First-principles data

alpha-quartz germanium oxide (#152), +1.5% uniaxial strain along [1-100], other dimensions held by r²SCAN => calculated smallest valence-to-conduction band gap at the same k-point 4.120 eV; vs experiment: unstrained GeO2 (hexagonal, quartz type, P3121): band gap 6.6 eV
SnO (stannous oxide) (#64), at 6 GPa by mBEEF => calculated smallest valence-to-conduction band gap at the same k-point 1.631 eV; vs experiment: SnO (P4/nmm) at ambient pressure: smallest direct gap 2.27 eV
C6H3I2NSe3 (#2) by TASK => calculated smallest valence-to-conduction band gap at the same k-point 0.807 eV
La4NiO8 (#65) by HSE => calculated smallest valence-to-conduction band gap at the same k-point 2.355 eV, directional harmonic mean hole mass ⟨1/m_h*⟩⁻¹ 3.606 mₑ
galena (PbS) (Fm-3m) by HSEsol => calculated smallest valence-to-conduction band gap at the same k-point 0.702 eV; vs experiment: smallest direct gap 0.41 eV (rocksalt, 300 K)
CsRbS (F-43m) by RS-DDH => calculated smallest valence-to-conduction band gap at the same k-point 4.317 eV
Fr2NaGaCl5F (#107), +3.6% shear strain between [110] and [001] by DD-r2SCANH => calculated smallest valence-to-conduction band gap at the same k-point 6.385 eV
BeHg2Zn2Se5 (I-4m2) by GW (G₀W₀@r2SCAN) => calculated smallest valence-to-conduction band gap at the same k-point 1.267 eV